Computed values

DFT-r2SCAN predicts that Ag5 La4 Sr1 (No. 123) has a plasma frequency of 4.14 eV, a rms Fermi velocity of 5.16 ×10⁵ m/s, a resistivity times mean free path of 15.2 ×10⁻¹⁶ Ω m², a lowest plasma frequency of 3.24 eV, a highest plasma frequency of 4.52 eV and a resistivity times mean free path along best axis of 12.9 ×10⁻¹⁶ Ω m².
DFT-PBEsol gives BaSrIn (F-43m) a density of states within about 0.2 eV of the Fermi level of 1.255 states/eV per atom, a mean Fermi velocity of 2.330 10⁵ m/s, a shear modulus (Hill average) of 9.46 GPa, a Young's modulus (Hill average) of 24.42 GPa, an elastic constant C11 of 37.60 GPa and an elastic constant C12 of 10.39 GPa.
DFT-r2SCAN predicts that Mg11 Rh1 Sr1 (No. 12) has an interband ε2 (0.5 eV) of 136, an interband ε2 (0.75 eV) of 73, an interband ε2 (1 eV) of 40, an interband ε2 (1.25 eV) of 27, an interband ε2 (1.5 eV) of 22 and an interband ε2 (2 eV) of 14.
r²SCAN+U predicts that Ni1 O3 Ti1 (No. 1) has a gap slope with pressure of -12.6 meV/GPa, a theoretical gap slope with log volume of 2.52 eV, a theoretical least direct gap slope with log volume of 2.53 eV, a log moment slope with log volume of 0.08 and a hydrostatic bulk modulus of 200 GPa.